DFT results

Q: What does r2SCAN give for Mg4Pt15Zn (space group P4/mmm)?
A: The mean Mg Bader volume is 4.9 Å^3, the mean Pt Bader volume is 18.2 Å^3 and the mean Zn Bader volume is 9.8 Å^3.